Computed values

At the r2SCAN meta-GGA level, SnSi5CGe5 (space group P3m1) shows an electronic density of states near the Fermi level (within about 0.4 eV) of 0.100 states/eV per atom. According to r2SCAN meta-GGA, Mg2(SeO3)F2 (space group Pnma) (absolute temperature 300 K) has a κ_L of 6.6 W/m-K, an isotope-pure lattice thermal conductivity (LTC) of 6.7 W/m-K, a lattice thermal conductivity κ_L for 100 nm grains of 4.7 W/m-K, a lattice component of thermal diffusivity of 2.4 mm²/s, a ρc_v of 2.71 MJ/(m³ K) and a heat-capacity-weighted phonon–phonon linewidth in per cent of frequency of 1.4.